Computed values

## Ag5Au5Zn2 in C2/m
DFT (r2SCAN) results
DOS at the Fermi level: 0.26 per eV per atom

## MoPd2Au in P4/mmm
DFT (r2SCAN) results
DOS at the Fermi level: 0.55 per eV per atom

## PtPd5 in Cmmm
DFT (r2SCAN) results
DOS at the Fermi level: 1.44 per eV per atom

## Hg5TeS4 in P3m1
r2SCAN+rVV10 results
DOS at the Fermi level: 0.052 per eV per atom